Simulation summary

## Hg$_2$CuCs$_2$O$_4$ in P$\bar{1}$
r²SCAN+rVV10 results
site magnetic moment (max.): 0.62 μB
saturation magnetisation μ_0M_s: 0.00 T
lowest energy among non-FM spin configurations, referenced to FM: -2 meV per magnetic atom

## CrRbClF$_2$ in Cmcm
r²SCAN+U results
site magnetic moment (max.): 3.09 μB
saturation magnetisation μ_0M_s: 0.00 T
lowest energy among non-FM spin configurations, referenced to FM: -42 meV per magnetic atom